Computed values

SevenNet-0 (machine-learned potential) gives NaAcPH (P4/nmm) a bulk elastic modulus of 55 GPa.
r2SCAN gives MnV11N6H2 (Cm) a bulk elastic modulus of 255 GPa.
r²SCAN+rVV10 gives In1 Li1 Se4 Zn2 (I-42m) a bulk elastic modulus of 51 GPa.
r2SCAN predicts that BiScO4 (P2/c) has a bulk elastic modulus of 151 GPa.
r²SCAN+U+rVV10 gives Sr3Co2O5(OH)2·2H2O (C2) a bulk elastic modulus of 65 GPa.
r2SCAN predicts that Ga1 Rh1 Ti1 (P6_3/mmc) has a bulk elastic modulus of 177 GPa.
r2SCAN gives Ba3 Cl2 Er2 O5 (I4/mmm) a bulk elastic modulus of 74 GPa.
r2SCAN gives Cu3Au-type Pt3Sn a bulk elastic modulus of 222 GPa.
r2SCAN predicts that Ni1 Ti1 Zr2 (P4mm) has a bulk elastic modulus of 118 GPa.
PBEsol gives Li2 Ra1 Se4 Sn1 (I-42m) a bulk elastic modulus of 34 GPa.
PET-OMat-S (machine-learned potential) predicts that Br6 Pt1 Sr1 (R-3) (in the SrNiBr6 lattice) has a bulk elastic modulus of 29 GPa.
r2SCAN gives Co1 Ir2 Pt1 (P4mm) a bulk elastic modulus of 283 GPa.
r²SCAN+rVV10 predicts that Na3 Sb3 Sn1 (P2_1/c) has a bulk elastic modulus of 14 GPa.
HSE06 gives Cs2NaBi (P63/mmc) a bulk elastic modulus of 10 GPa.
r2SCAN gives Ir1 Si1 V6 (Pm-3) a bulk elastic modulus of 230 GPa.
r2SCAN predicts that TcO2 (P21/c) has a bulk elastic modulus of 207 GPa.
r²SCAN+rVV10 predicts that Al1 Cr4 Cu1 Te8 (F-43m) has a bulk elastic modulus of 62 GPa.
r²SCAN+rVV10 gives N1 Si1 V3 (Cmcm) a bulk elastic modulus of 242 GPa.
r2SCAN gives vanadium aluminum carbide MAX phase (P6_3/mmc) a bulk elastic modulus of 186 GPa. Experimentally, it has a bulk modulus of 201 GPa (MAX phase).
r2SCAN gives Al16 Ni3 Y4 (P4/mmm) a bulk elastic modulus of 97 GPa.
r2SCAN gives Al2 Ga2 O9 Sb2 (Pbam) a bulk elastic modulus of 120 GPa.
r²SCAN+rVV10 gives C2 Ca1 Mn1 O6 (R-3) a bulk elastic modulus of 100 GPa.
r2SCAN gives Au1 Ge1 Si1 (Amm2) a bulk elastic modulus of 73 GPa.
r2SCAN gives Ge1 La1 Mn2 P1 (I4mm) a bulk elastic modulus of 74 GPa.